Calculated properties

Calculations on monoclinic BeCaTeO5 [C2/c] with r2SCAN yield a mean electron mass of 0.62 electron masses.
Calculations on monoclinic GaNi6Sc2 [C2/m] with r2SCAN yield an electrons per atom (filled shells, Sc 3d) of 1.9, a band centre from the Fermi level (filled shells, Sc 3d) of -2.31 eV, an electrons per atom (filled shells, Ni 3d) of 8.9, a band centre from the Fermi level (filled shells, Ni 3d) of -1.96 eV, an electrons per atom (filled shells, Ga 4s) of 1.3 and a band centre from the Fermi level (filled shells, Ga 4s) of -7.60 eV.
Calculations on tetragonal Al5PdZr [P4/mmm] with r2SCAN yield a volume of 17 Å³ per atom.
With r2SCAN, we obtain for LaAu2ZnGa2 [P-3m1] an interband ε2 (0.5 eV) of 42, an interband ε2 (0.75 eV) of 52, an interband ε2 (1 eV) of 39, an interband ε2 (1.25 eV) of 26, an interband ε2 (1.5 eV) of 19 and an interband ε2 (2 eV) of 17.
With r²SCAN+rVV10 with HSE06 band edges, we obtain for R-3c Ga2O3(0001) on P-3m1 MgBr2(0001) a valence offset (film less substrate) of 0.20 eV and a conduction offset (film less substrate) of -0.63 eV.
With r2SCAN, we obtain for hexagonal NdK3Si2O7 [P63/mcm] (remark: has imaginary modes) a most imaginary phonon frequency of -30 cm-1 and a highest phonon frequency of 1052 cm-1.
Calculations on rhombohedral ZnK2GeCl6 [R3] (+3% equibiaxial strain in (10-10), other strain components zero) with r2SCAN yield a lowest optical phonon at the zone centre (negative if imaginary) of 28.24 cm⁻¹.
With r2SCAN, we obtain for Pd9InBi2 [P4/mmm] an interband ε2 (3 eV) of 12 and an interband ε2 (5 eV) of 6.4.
Calculations on Au (100) deposited on NaF (100) with r²SCAN+rVV10 yield a shortest distance across of 2.85 Å and an interface dipole of 0.736 eV.
Calculations on Tutton salt Rb2Ni(SeO4)2·6H2O with r²SCAN+U yield an energy above hull of 0.0 meV/atom and a density of 2.91 g/cm³.
With r²SCAN+rVV10 with HSE06 band edges, we obtain for P21/c As2Se3(010) on Fm-3m K2Pt(110) a valence offset (film less substrate) of 0.32 eV and a conduction offset (film less substrate) of 0.46 eV.
With r²SCAN+SOC, we obtain for monoclinic IrAgCl6 [C2] a magnetic anisotropy constant of 1.03 MJ/m³ and a magnetic anisotropy energy of 0.60 meV per magnetic atom.
With HSE06, we obtain for Al incorporated on the Mg sublattice (AlMg) in tetragonal Mg2NF [I41/amd] a transition level above valence band (+1/0) of 3.56 eV and a transition level below conduction band (+1/0) of 0.04 eV.
Calculations on monoclinic Ag5TeO4 [C2/m] with r2SCAN yield a nearest neighbours (Te–O) of 1.86 Å, a nearest neighbours (Ag–O) of 2.26 Å and a nearest neighbours (Ag–Ag) of 2.69 Å.
With PBEsol, we obtain for hexagonal NiRbCsC2 [P-6m2] a volume of 25 Å³ per atom.
Calculations on n-type carriers in monoclinic Ca3N2 [C2/m] with HSE06+SOC yield a highest power factor over relaxation time (300 K) of 2.2 ×10¹⁰ W/(m K² s).